DFT results

| formula | symmetry | theory | remark | result |
|---|---|---|---|---|
| Hf$_3$InC | #63 | PBEsol | - | unit-cell volume (Z = 4) 357.4 Å³ |
| CdS | P3m1 | HSE06 | - | cell volume (Z = 10) 510.9 Å³ |
| ε-FeSi | P213 | HSE06 | - | unit cell volume 84.11 Å³; number of atoms in the cell 8 |
| C$_{17}$H$_{12}$FNO$_3$ | #4 | r2SCAN+rVV10 | - | unit cell volume 636.5 Å³; number of atoms in the cell 68; volume per atom 9.360 Å³ |
| NaNpF$_4$ | #141 | r²SCAN | - | cell volume V (Z = 4) 351.6 Å³ |
| Y$_6$AsPSb$_4$ | #65 | r2SCAN-L | - | unit cell volume 663.6 Å³; number of atoms in the cell 24 |
| zinc-blende ZnS | #216 | PBE+D3(BJ) | - | unit cell volume 156.5 Å³; number of formula units Z 4 |
| SrO$_2$ | #139 | r²SCAN | - | volume of the conventional unit cell 83.52 Å³; number of atoms in the cell 6 |
| VS | #62 | r²SCAN | - | volume of the conventional unit cell 108.1 Å³; number of formula units Z 4 |
| Cs$_2$Pa$_3$IrO$_{12}$ | #12 | r²SCAN | - | cell volume (Z = 2) 700.2 Å³ |
| Pb$_2$GeSSe$_2$ | #107 | HSE06 | - | unit cell volume 330.2 Å³; number of atoms in the cell 12 |
| rock-salt CsF | Fm-3m | PET-OMATPES (a learned potential that was trained on r2SCAN), at its own relaxed structure and not DFT's | - | volume of the conventional unit cell (8 atoms) 217.4 Å³; volume per atom 27.17 Å³ |
| Zr$_3$GeO$_8$ | #115 | rigid-ion Morse (force field) | doubtful | cell volume 127.0 Å³; number of atoms in the cell 12 |
| cubic perovskite BaTiO$_3$ | - | PBE | - | unit cell volume (5 atoms) 65.96 Å³ |
| KTaSe$_2$ | #194 | MACE-MPA-0 (machine-learned potential) | - | unit cell volume (Z = 2) 184.1 Å³ |
| MgZn$_2$WN$_4$ | #121 | PBEsol | - | cell volume (16 atoms) 196.3 Å³ |
| Rh$_4$H$_3$ | #221 | r2SCAN+rVV10 | - | volume of the conventional unit cell (Z = 1) 62.23 Å³ |
| NiAlF5 | C2/m | CHGNet 0.3.0 (machine-learned potential) | - | unit cell volume 164.1 Å³; number of formula units Z 2 |
| quartz-type GaPO$_4$ | - | PBEsol | - | cell volume V (18 atoms) 233.1 Å³ |
| Zn2Hg3S2Te3 | Cm | PBEsol | - | cell volume (20 atoms) 561.9 Å³ |
| monoclinic WO$_2$ | - | AM05 | - | volume of the unit cell (Z = 4) 132.1 Å³; volume per atom 11.01 Å³ |
| TiHfCN | #123 | PBEsol | - | cell volume V (Z = 1) 43.41 Å³ |
| CoNi4Au3 | Cmmm | LDA | - | volume of the conventional unit cell 200.9 Å³; number of atoms in the cell 16 |
| VGeSi | P4/nmm | PBEsol | - | cell volume (6 atoms) 80.40 Å³; volume per atom 13.40 Å³ |